Computed values

When LaTaON₂ (Pmc2₁) is calculated with r2SCAN, the unit-cell volume is 133.4 Å³ and the number of formula units Z is 2.
We ran MS0 on TaHfInC (P-6m2) and found that its unit cell volume is 128.8 Å³ and its number of atoms in the cell is 8.